- hexagonal Al3Hf2C4 in P63/mmc, no. 194, B interstitial defect: r²SCAN binding energy of a single interstitial B atom -3.78 eV, volume change on inserting one B atom 4.0 Å^3, ΔM_tot of the cell on adding one B atom 0.00 Bohr magnetons